Calculated properties

We ran GGA-PBEsol on Ti2Ag3 [C2/m] (remark: doubtful: two programs disagree under PBEsol; another spin order may be lower) and found that its total magnetic moment is 2.07 μB per formula unit.